First-principles data

G0W0+BSE predicts that C2H3AuClN (#11) (under an applied pressure of 1.5 GPa) has an E_b^exc of the direct-exciton ground state of 0.924 eV, an E_X (lowest bright state) of 4.453 eV and a 589 nm refractive index with excitonic contributions included of 1.984.

HSE06+BSE gives alpha-triphosphorus pentanitride (#15) an E_b^exc of the direct-exciton ground state of 0.633 eV, an E_X (lowest bright state) of 4.743 eV and a 589 nm refractive index with excitonic contributions included of 1.992.

HSE06+BSE predicts that TiO2 (C2/c) has an E_b^exc of the direct-exciton ground state of 1.007 eV, an E_X (lowest bright state) of 4.094 eV and a 589 nm refractive index with excitonic contributions included of 2.024. In the lab, TiO2 (anatase, I41/amd) shows a refractive index of 2.6 (at 589 nm, single listed index). In the lab, TiO2 (rutile, P42/mnm) shows an exciton binding energy of 0.006 eV.

HSE06+BSE gives SrH2S2 (#164) an E_b^exc of the direct-exciton ground state of 1.168 eV and a 589 nm refractive index with excitonic contributions included of 2.037.

HSE06+BSE gives NaLiCuPS4 (#82) an E_b^exc of the direct-exciton ground state of 0.553 eV, an E_X (lowest bright state) of 2.979 eV and a 589 nm refractive index with excitonic contributions included of 2.449.

G0W0+BSE gives H2Mg2O3 (#164) an E_b^exc of the direct-exciton ground state of 0.726 eV, an E_X (lowest bright state) of 6.214 eV and a 589 nm refractive index with excitonic contributions included of 1.611.

HSE06+BSE predicts that InNbO4 (P2/c) has an E_b^exc of the direct-exciton ground state of 0.540 eV, an E_X (lowest bright state) of 4.465 eV and a 589 nm refractive index with excitonic contributions included of 2.316.

G0W0+BSE gives CdTiSi2O7 (#5) (cell parameters taken from CdZrSi2O7) an E_b^exc of the direct-exciton ground state of 1.000 eV, an E_X (lowest bright state) of 4.241 eV, an absorption edge at α = 10 μm⁻¹ of 4.446 eV, a spectral reflectance at 589 nm of 10.99 % and a RI at 589 nm of 1.992.

HSE06+BSE predicts that rhombohedral boron nitride (under an applied pressure of 4.5 GPa) has an E_b^exc of the direct-exciton ground state of 0.728 eV, an E_X (lowest bright state) of 5.334 eV and a 589 nm refractive index with excitonic contributions included of 2.259. In the lab, BN (hexagonal, P63/mmc) at ambient pressure shows an exciton binding energy of 130 meV. In the lab, BN (phase not stated) at ambient pressure shows a refractive index of 2.117 (at 589 nm, 4-coordinate polymorph).

HSE06+BSE predicts that C4H8N10O8 (#2) (under an applied pressure of 6 GPa) has an E_b^exc of the direct-exciton ground state of 1.689 eV and an E_X (lowest bright state) of 2.437 eV.

HSE06+BSE gives KLiGeF6 (#149) an E_b^exc of the direct-exciton ground state of 3.302 eV, an E_X (lowest bright state) of 6.506 eV and a 589 nm refractive index with excitonic contributions included of 1.440.

HSE06+BSE predicts that AlNO4 (#4) has an E_b^exc of the direct-exciton ground state of 1.908 eV, an E_X (lowest bright state) of 6.494 eV and a 589 nm refractive index with excitonic contributions included of 1.677.

HSE06+BSE gives a sheet of Sc2Se3 (R-3m) (1 layer) an E_b^exc of the direct-exciton ground state of 0.517 eV and an E_X (lowest bright state) of 2.320 eV.

HSE06+BSE predicts that lithia (#136) has an E_b^exc of the direct-exciton ground state of 0.680 eV, an E_X (lowest bright state) of 4.562 eV and a 589 nm refractive index with excitonic contributions included of 1.850. When Li2O (Fm-3m) is measured, the refractive index is 1.644 (at 589.3 nm, 293 K).

HSE06+BSE gives C4H6 (#12) an E_b^exc of the direct-exciton ground state of 2.231 eV, an E_X (lowest bright state) of 4.296 eV and a 589 nm refractive index with excitonic contributions included of 1.744.

HSE06+BSE predicts that Föppl-structure lithium peroxide has an E_b^exc of the direct-exciton ground state of 2.542 eV and an E_X (lowest bright state) of 3.565 eV.